At the DFT (r2SCAN) level, Pd2CuZn3 [P4/mmm] shows a T$_{c}$ (μ* = 0.10) of 0.00 K and a T$_{c}$ (μ* = 0.16) of 0.00 K.
At the r2SCAN shifted to the HSE06 gap level, CuNa4TeO6 [C2/c] shows a direct absorption onset at α = 1 μm⁻¹ of 3.92 eV, a theoretical absorption onset energy minus bandgap of 0.20 eV, a direct absorption onset at α = 10 μm⁻¹ of 4.20 eV, an α$_{dir}$(589 nm) of 0.00 per μm and an ideal solar cell efficiency η (thickness L = 0.5 μm, direct absorption) of 0.1 %.
At the r2SCAN+rVV10 with HSE06 band edges level, a film of Cu$_{3}$Sn(100) on AlSb(110) (remark: this method failed a lab check: a barrier's change between two metals on one substrate) shows a Schottky barrier to the conduction band of 0.872 eV and a Schottky barrier to the valence band of 0.682 eV.
According to DFT (r2SCAN), orthorhombic La$_{2}$ZrS$_{5}$ [Pnma, No. 62] (at 300 K) has a lattice thermal conductivity of 2.2 W m⁻¹ K⁻¹, a κ$_{lat}$ without phonon-isotope scattering of 2.2 W m⁻¹ K⁻¹, a κ$_{lat}$ (grain size 100 nm) of 1.6 W m⁻¹ K⁻¹, a phonon thermal diffusivity D$_{ph}$ of 1.3 mm²/s, an isochoric heat capacity Cv of 1.72 MJ/(m³ K) and a heat-capacity-weighted anharmonic phonon linewidth as a percentage of frequency of 2.0.
According to DFT (r2SCAN), monoclinic Bi$_{2}$FeGaO$_{6}$ [Cm, No. 8] has a Néel point of 139 K, a T$_{ord}$ (mean field) of 416 K, an asymptotic Curie temperature of -426 K, a magnon bandwidth W of 45 meV, a maximum magnon velocity v$_{max}$ of 25 km/s and a min. magnon speed of 6.6 km/s.
According to DFT (PBEsol), cubic TiNi$_{2}$Sb [Fm$\bar{3}$m, No. 225] has an E$_{f}$ of -0.39 eV per atom.
According to r2SCAN+rVV10, tetragonal CsRbCa$_{2}$As$_{2}$ [P4mm, No. 99] has a hole effective mass in the ab plane of 3.2 m_0 and a hole effective mass along the c axis of 0.60 m_0.
According to r2SCAN, with independent particles, rhombohedral HfTa$_{4}$As$_{5}$ [R3m, No. 160] has an imaginary part of the film's refractive index at 193 nm of 2.54, a n$_{film}$(193 nm) of 2.25 and a thickness needed to block 193 nm light to OD 3 of 41 nm.
According to r2SCAN+rVV10, monoclinic Al(OH)$_{2}$At·2H$_{2}$O [C2/c, No. 15] has a per-atom electron population of the occupied At(6p) states of 5.5 and a centre of gravity of the occupied At 6p states with respect to the top of the valence band of -0.48 eV.
According to hybrid DFT (HSE06), CoMnTe2 [P-4m2] has a theoretical minimum direct band gap of 0.85 eV.
According to DFT (r2SCAN), triclinic Nb$_{2}$VMn$_{6}$ [P1, No. 1] has a bulk modulus B$_{0}$ of 96 GPa.
According to r2SCAN+SOC, electrons in rhombohedral Ba$_{6}$AsP$_{3}$ [R3, No. 146] has a thermoelectric power at 900 K and a carrier density of 1e+18 cm⁻³ of -492 uV/K, a thermoelectric power at 900 K and a carrier density of 1e+19 cm⁻³ of -302 uV/K, a thermoelectric power at 900 K and a carrier density of 1e+20 cm⁻³ of -137 uV/K and a thermoelectric power at 900 K and a carrier density of 1e+21 cm⁻³ of -68 uV/K.